Calculated properties

[HSE06+D3] In3Se2S [P3m1, no. 156], at 6 GPa: volumetric change = -14.28 %
[PBEsol] Fe6Si [R-3m, no. 166], at 5 GPa: volumetric change = -2.077 %
[PBEsol] Ni7Cu2 [P-31m, no. 162], at 4 GPa: volumetric change = -1.765 %
[PBEsol] Ti2PtPdGa2 [P-6m2, no. 187], at 16 GPa: volumetric change = -7.852 %
[r2SCAN] Ba2RuPbS6 [P4/mmm], at 4 GPa: volumetric change = -5.692 %
[HSE06+D3] C2HgN2 [I-42d, no. 122], at 2 GPa: volumetric change = -11.82 %
[r2SCAN] BaNi2P2 [I4/mmm], at 3 GPa: volumetric change = -3.358 %
[r2SCAN] MgAs2 [I4_122, no. 98], at 1 GPa: volumetric change = -2.226 %
[r2SCAN] Y5CoHg4 [P4/mmm], at 1 GPa: volumetric change = -1.319 %
[r2SCAN] ordered Hf0.5Ti0.5Au [P4mm, no. 99], at 5 GPa: volumetric change = -3.003 %